Simulation summary

With G0W0@r2SCAN, we obtain for double perovskite La₂FeIrO₆ (start: r²SCAN) a G0W0 quasiparticle band gap (r2SCAN starting point) of 1.61 eV, a minimum spin-conserving direct band gap (r2SCAN+G0W0) of 1.66 eV, a CBM spin splitting (G0W0, r²SCAN starting point) of 0.00 eV and an exchange splitting of the valence band maximum from G₀W₀ on top of r²SCAN of 0.00 eV.

Calculations on VB₂O₄ (C2/c) (start: r²SCAN) with G0W0@r2SCAN yield a G0W0 quasiparticle band gap (r2SCAN starting point) of 4.62 eV, a minimum spin-conserving direct band gap (r2SCAN+G0W0) of 4.64 eV, a CBM spin splitting (G0W0, r²SCAN starting point) of 0.00 eV and an exchange splitting of the valence band maximum from G₀W₀ on top of r²SCAN of 0.00 eV.